We ran r2SCAN+U on CaMg9V5O15 (Cm) and found that its total magnetic moment is 0.00 μB per formula unit.

When CrSBr (Pmmn) is calculated with r2SCAN+rVV10 (remark: the magnetic order is undecided), the total magnetic moment is 3.0 μB per formula unit.

We ran r2SCAN+rVV10 on AlTeI (Pnnm) and found that its total magnetic moment is 0.00 μB per formula unit.

We ran r²SCAN on KCuGaF6 (P21/c) and found that its total magnetic moment is 0.00 μB per formula unit.

When Y2ScAlO6 (P21/c) is calculated with r²SCAN, the total magnetic moment is 0.00 μB per formula unit.

When La2FeCoSn2N2 (P-4m2) is calculated with PBEsol (remark: another spin order may be lower), the total magnetic moment is 2.88 μB per formula unit.

We ran r²SCAN on NiRuGe2 (P21) and found that its total magnetic moment is 0.00 μB per formula unit.

When Sc5MgCo4 (P4/mmm) is calculated with r²SCAN, the total magnetic moment is 1.43 μB per formula unit.

We ran MS2 on Fe5In (P-3m1) (remark: another spin order may be lower) and found that its total magnetic moment is 12.46 μB per formula unit.

When PaAu2 (P6/mmm) is calculated with r²SCAN, the total magnetic moment is 0.00 μB per formula unit.

When Pd2SbPo (P-6m2) is calculated with r2SCAN+rVV10, the total magnetic moment is 0.00 μB per formula unit.

When GdOF (Pnma) is calculated with r²SCAN, the total magnetic moment is 0.00 μB per formula unit.

We ran r²SCAN on Mn3Pt (P63/mmc) and found that its total magnetic moment is 3.66 μB per formula unit.

We ran r²SCAN on Li2Mn2SnO6 (Cmce) and found that its total magnetic moment is 0.00 μB per formula unit.

When Ga8Ti7RuO28 (P1) is calculated with HSE06, the total magnetic moment is 0.00 μB per formula unit.

We ran r²SCAN on Ca2LaH7 (P3m1) and found that its total magnetic moment is 0.00 μB per formula unit.

When HgAuI3 (I4122) is calculated with PBE, the total magnetic moment is 0.00 μB per formula unit.

We ran r2SCAN+rVV10 on Na2ZnSiS4 (Pc) and found that its total magnetic moment is 0.00 μB per formula unit.

When MnFe2Se4 (P222) is calculated with r²SCAN, the total magnetic moment is 0.00 μB per formula unit.

We ran r²SCAN on VO2 (I4/m) (remark: other calculations of this phase find no net moment) and found that its total magnetic moment is 1.00 μB per formula unit.

When Zr6ZnGa2 (P-62m) is calculated with r²SCAN, the total magnetic moment is 0.00 μB per formula unit.

We ran r2SCAN+rVV10 on Y2Sc2ZrP3 (Ama2) (remark: the magnetic order is undecided) and found that its total magnetic moment is 0.51 μB per formula unit.

When Ba3Ag2O5 (Immm) is calculated with r²SCAN, the total magnetic moment is 0.00 μB per formula unit.

When Cu5RuO4 (C2/c) is calculated with r²SCAN, the total magnetic moment is 0.00 μB per formula unit.